compound  space group  case  theory  ω at 50% κph accumulation (100 nm grains) [1/cm]  ω at 90% κph accumulation (100 nm grains) [1/cm]
lanthanum pentaphosphide (LaP₅)  P2₁/m  temperature: 600 K  r2SCAN meta-GGA  65  172
rock-salt magnesium selenide  Fm3̄m  temperature: 300 K  r2SCAN meta-GGA  104  156
Ta₂Pr₂O₇Cl₂  C2/m  temperature: 300 K  r2SCAN meta-GGA  84  284
CuNi₂P₂O₈  P2₁/c  temperature: 300 K  r²SCAN+U  87  195